Computed values

GaPdSc (100) surface (space group #62) by DFT (r2SCAN) => E_surf 1.47 J/m^2
Tl2SbSe3 (space group #12), 121Sb Mössbauer parameters by r²SCAN+rVV10 => Sb Mössbauer isomer shift with respect to InSb -7.72 mm/s
MnY4OSe6 (space group #186) by r²SCAN and PBEsol+U => largest ωLO among the polar modes 424 cm-1
oP10-FeB4 by DFT (r2SCAN) => interband imaginary permittivity ε″ at 3 eV 15, interband imaginary permittivity ε″ at 5 eV 11
Co2TbB2 (space group #139) by DFT (r2SCAN) => perceptual lightness L* 75, a* value 0.00, yellowness (b*) 9, CIELAB chroma 9
Hf3O (space group R-3c) by DFT (PBEsol) => V/N 16.8 A^3/atom
Cu2LiKCl4 (space group #23) by r²SCAN+rVV10 shifted to the HSE06 gap => direct absorption onset at α = 1 μm⁻¹ 4.65 eV, calculated absorption onset relative to the band gap 1.10 eV, direct absorption onset at α = 10 μm⁻¹ 4.93 eV, linear absorption coefficient (direct transitions, 589 nm) 0.00 per μm, ideal PCE at 0.5 μm absorber thickness (direct transitions only) 0.0 %
Gd2(CN2)NBr (space group Cmmm) by DFT (r2SCAN) => distance to the convex hull 0.0 meV per atom, energy of cohesion 5.94 eV/atom, density ρ 6.41 g cm⁻³